Computed values

ordered GeSb0.5P1.5 in Pnma, orthorhombic (temperature: 300, bands: hse06, carriers: holes, doping: 19) was studied in perturbation theory (r²SCAN), where its high-frequency dielectric constant used as input to AMSET equals 10.6.
Sr2BeN2 in I4/mmm, tetragonal (temperature: 300, bands: hse06, carriers: holes, doping: 19) was studied in perturbation theory (r²SCAN), where its high-frequency dielectric constant used as input to AMSET equals 5.0.
Na2ZrS3 in C2/m, monoclinic (temperature: 300, bands: hse06, carriers: holes, doping: 19) was studied in perturbation theory (r²SCAN), where its high-frequency dielectric constant used as input to AMSET equals 5.5.